PBEsol+D3 predicts that Ge1 N2 Zn1 (R-3m) has a unit-cell volume (hexagonal axes, 12 atoms) of 112.0 Å³.
DFT (PBEsol) gives BaTiS4 (barium titanium sulfide) (C2/c) a volume of the conventional unit cell (Z = 4) of 641.6 Å³ and a volume per atom of 26.73 Å³.
DFT (PBEsol) predicts that Cu2 Ge1 S3 (Cmc2_1) has a volume of the unit cell (24 atoms) of 429.9 Å³ and a volume per atom of 17.91 Å³.
DFT (r2SCAN) gives intermetallic Ni13Au3 (Amm2) a unit cell volume of 382.7 Å³ and a number of atoms in the cell of 32.
r2SCAN+rVV10 gives Rb8HfS4 (F-43m) a unit-cell volume (52 atoms) of 2547 Å³ and a volume per atom of 48.99 Å³.
DFT (PBEsol) gives A15 Mo3Sn (Pm-3n) a volume of the conventional unit cell (Z = 2) of 130.0 Å³.
hybrid DFT (HSE06) predicts that CaBe2P2 (calcium beryllium phosphide) (P-3m1) has a volume of the unit cell of 79.70 Å³ and a number of formula units Z of 1.
hybrid DFT (HSE06) gives LaYGa2O6 (lanthanum yttrium gallium oxide) (Pmc2_1) a unit cell volume of 228.4 Å³ and a number of atoms in the cell of 20.
DFT (PBE) gives Ge1 Si1 (Pmma) a unit-cell volume of 88.34 Å³ and a number of formula units Z of 2.
HSE06+D3(BJ) gives C2 Cd1 N2 Se2 (P2_1/c) a unit cell volume (14 atoms) of 276.2 Å³ and a volume per atom of 19.73 Å³.
hybrid DFT (HSE06) gives intermetallic LaNi4Ga2Al (R-3m) a unit cell volume (hexagonal axes) of 361.8 Å³ and a number of atoms in the cell of 24.
DFT (PBEsol) gives Pb2SnSe2Te (Immm) (remark: doubtful: it relaxed to a cell whose proportions differ from the given one's by over 8%) a volume of the conventional unit cell of 351.0 Å³ and a number of formula units Z of 2.
r2SCAN+SOC gives Ti4VMo3C4 (titanium vanadium molybdenum carbide) (R3m) a cell volume V (hexagonal axes, Z = 3) of 449.5 Å³ and a volume per atom of 12.49 Å³.
DFT (r2SCAN) gives Ba3NiGe5 (R32) a volume of the conventional unit cell (hexagonal axes, 27 atoms) of 719.5 Å³.
hybrid DFT (HSE06) predicts that Al1 Ga1 Ge2 Nb7 Ta1 (P1) has a volume of the unit cell of 202.7 Å³ and a number of formula units Z of 1.
DFT (PBEsol) gives Na3As-type Na3Sb a unit-cell volume of 232.3 Å³, a number of formula units Z of 2 and a volume per atom of 29.04 Å³.
mBEEF gives Mo2P3 (P-6m2) a volume of the unit cell (Z = 1) of 76.48 Å³.
DFT (r2SCAN) gives TaNb (Pm-3m) a unit-cell volume of 36.10 Å³ and a number of atoms in the cell of 2.
DFT (r2SCAN) gives Hf3 K1 S12 Sb2 Ta1 (P2) a cell volume (19 atoms) of 558.2 Å³ and a volume per atom of 29.38 Å³.
r2SCAN+rVV10 predicts that PbMoO4 (lead molybdenum oxide) (I4_1/amd) has a unit cell volume (Z = 4) of 404.9 Å³ and a volume per atom of 16.87 Å³.
DFT (r2SCAN) predicts that Sc3Mg3NiSi2 (scandium magnesium nickel silicide) (P-62m) has a unit-cell volume (Z = 1) of 165.5 Å³.
DFT (r2SCAN) predicts that Y2Ge3 (Immm) has a volume of the conventional unit cell of 218.0 Å³, a number of atoms in the cell of 10 and a volume per atom of 21.80 Å³.
DFT (r2SCAN) gives Ir4Si5 (iridium silicide) (P2_1/m) a unit cell volume of 260.8 Å³ and a number of formula units Z of 2.
DFT (LDA) gives HfTiN2 (P4/mmm) a volume of the unit cell of 40.98 Å³ and a number of formula units Z of 1.
r2SCAN+D4 gives TeSO5 (P-1) a conventional cell volume of 754.9 Å³, a number of atoms in the cell of 56 and a volume per atom of 13.48 Å³.
DFT (r2SCAN) predicts that Br4 Cl2 Cs2 Po1 (I4/mmm) has a conventional cell volume (18 atoms) of 666.7 Å³ and a volume per atom of 37.04 Å³.
DFT (PBEsol) gives S1 Se1 Sn2 (R-3m) a unit cell volume (hexagonal axes) of 299.7 Å³ and a number of formula units Z of 3.
DFT (r2SCAN) predicts that intermetallic LaMnTiSn2 (I-4m2) (remark: doubtful) has a unit cell volume of 242.8 Å³ and a number of atoms in the cell of 10.
vdW-DF-cx gives D023-ZrGa3 (I4/mmm) a conventional cell volume of 270.6 Å³, a number of formula units Z of 4 and a volume per atom of 16.91 Å³.
N12 predicts that Bi2 O2 S1 (Pnnm) has a unit cell volume of 174.1 Å³ and a number of atoms in the cell of 10.
MS2 gives LaBi2O4I (P4/mmm) a cell volume V of 154.5 Å³ and a number of atoms in the cell of 8.
PET-OMat-S (machine-learned potential) predicts that SrTiO3 (P63/mmc) has a volume of the unit cell (30 atoms) of 380.2 Å³.